Computed values

Crystal & Space group & Functional & Result \\
\hline
orcelite (Ni5As2) & - & DFT (r2SCAN) & mean Bader charge (Ni) 0.09 e; mean Bader charge (As) -0.24 e \\
orthorhombic AlRhLa & Pnma, orthorhombic & DFT (r2SCAN) & mean Bader charge (La) 1.26 e; mean Bader charge (Rh) -2.24 e; mean Bader charge (Al) 0.98 e \\